Q: What does PET-OMAD-S (machine-learned potential) give for Cs4HgP2 [R-3m]?
A: The Hill shear modulus is 6.22 GPa, the Hill Young's modulus EH is 16.36 GPa, the elastic constant C11 is 23.27 GPa, the elastic constant C12 is 10.33 GPa, the elastic constant C13 is 8.09 GPa and the elastic constant C33 is 35.15 GPa.

Q: What does SevenNet-0 (machine-learned potential) give for the W-Ni-Rh compound WNiRh [C2/m, No. 12] (superlattice period 2 + 2)?
A: The Hill shear modulus is 59.97 GPa, the Hill Young's modulus EH is 167.8 GPa, the νH is 0.400, the longitudinal sound speed in the polycrystalline material is 5.078 km s⁻¹, the shear sound speed (polycrystalline) is 2.077 km s⁻¹ and the Debye temperature from elastic constants is 292.1 K.

Q: What does PET-MAD-S 1.6 (machine-learned potential) give for AcLaLi4KCsAs4 [Cm, No. 8]?
A: The Hill shear modulus is 23.08 GPa, the Hill Young's modulus EH is 54.70 GPa, the ω_max(Γ) of the simulation cell is 387.2 cm⁻¹, the νH is 0.185, the longitudinal sound speed in the polycrystalline material is 3.643 km s⁻¹ and the shear sound speed (polycrystalline) is 2.264 km s⁻¹.

Q: What does DFT-PBEsol give for NaMgAsO4 [I-4]?
A: The Hill shear modulus is 17.67 GPa, the Hill Young's modulus EH is 46.90 GPa, the elastic constant C11 is 75.72 GPa, the elastic constant C12 is 32.97 GPa and the elastic constant C13 is 36.42 GPa.